First-principles data

compound	symmetry	method	conventional cell volume (hexagonal axes) [Å³]	number of formula units Z	volume per atom [Å³]
rhombohedral cadmium mercury zinc sulfide Cd₂HgZnS₄	No. 160	Stillinger-Weber (force field)	564.0	3	23.50